Computed values

monoclinic RbAgIrF6 (C2) by HSE → theoretical band gap 2.13 eV
trigonal NaSr3Gd(PO4)3F (P-3) by HSE → electronic permittivity 2.68, refractive index 1.64, birefringence 0.027, reflectance below the gap 0.058, electronic polarisability 24.2 Å³ per formula unit